## Na₃Fe₂S₄ (Pnma, no. 62)
r2SCAN shifted to the HSE06 gap results
refractive index at 589 nm (along a): 2.25
refractive index at 589 nm (along b): 2.66
refractive index at 589 nm (along c): 2.23

## RbPdF4 (C2/c)
r2SCAN shifted to the HSE06 gap results
refractive index at 589 nm (perpendicular to the bc plane): 1.77
refractive index at 589 nm (along c): 2.05
refractive index at 589 nm (along b): 2.06

## Cm(CN2)Cl (P21/m)
r2SCAN shifted to the HSE06 gap results
refractive index at 589 nm (at 20° from c): 1.99
refractive index at 589 nm (along b): 2.01
refractive index at 589 nm (at 10° from a): 2.44

## Ag₂Cr₂GeS₆ (C2/m, no. 12)
r2SCAN shifted to the HSE06 gap results
refractive index at 589 nm (nearly perpendicular to the ab plane): 2.87
refractive index at 589 nm (along b): 3.10
refractive index at 589 nm (at 3° from a): 3.18

## C13H17NO4 (P-1)
r2SCAN+rVV10 shifted to the HSE06 gap results
refractive index at 589 nm (at 39° from b): 1.56
refractive index at 589 nm (at 52° from a): 1.72
refractive index at 589 nm (at 44° from c): 1.75

## KNaPaCl₆ (P3̄1c, no. 163)
r2SCAN+rVV10 shifted to the HSE06 gap results
refractive index at 589 nm (across c): 1.63
refractive index at 589 nm (along c): 1.62

## C₂₀H₈N₂S₄ (P2₁, no. 4)
r2SCAN+rVV10 shifted to the HSE06 gap results
refractive index at 589 nm (nearly perpendicular to the ab plane): 2.11
refractive index at 589 nm (along b): 2.15
refractive index at 589 nm (at 7° from a): 2.94

## CuPO₃F (P1̄, no. 2)
r2SCAN shifted to the HSE06 gap results
refractive index at 589 nm (at 35° from c): 1.56
refractive index at 589 nm (at 54° from b): 1.61
refractive index at 589 nm (at 6° from a): 1.70